Calculations on Na3Ni2PtO6 (C2/m) with r2SCAN+U yield a theoretical Eg^SOC of 0.00 eV.